Simulation summary

* Sc₄NbRu₅ (space group P4/mmm, no. 123): r2SCAN TCR at room temperature 0.37 % per K, volume resistivity at 77 K 0.97 micro-ohm cm, lowest 8 nm nanowire resistivity among the three axes at room temperature 12 micro-ohm cm, current-weighted average electron MFP ⟨ℓ⟩ at room temperature 16 nm, transport relaxation time τ_tr (Drude model, 300 K) 21 fs, electronic contribution to the thermal conductivity at room temperature (Wiedemann–Franz law) 110 W/(m·K)